First-principles data

* zinc-blende InP (F-43m), Se on P's site next to Si on In's site: HSE06 net spin moment (charge +2) 0 μB
* CuAu-I ordered In₀.₅Ga₀.₅As, vacancy–S defect pair (V_In–S_As), an ordered alloy: HSE06 (remark: another spin is within 0.1 eV) net spin moment (charge 0) 2 μB
* monoclinic HfO2 (P21/c), interstitial H: HSE06 net spin moment (charge +1) 0 μB, net spin moment (charge -1) 0 μB
* β-Ga2O3 (C2/m), Zn on Ga's site next to interstitial Li: HSE06 net spin moment (charge +2) 2 μB, net spin moment (charge +1) 1 μB, net spin moment (charge 0) 0 μB
* wurtzite ZnO (P63mc), In on Zn's site next to a vacancy of Zn: HSE06 net spin moment (charge +1) 2 μB, net spin moment (charge 0) 1 μB, net spin moment (charge -1) 0 μB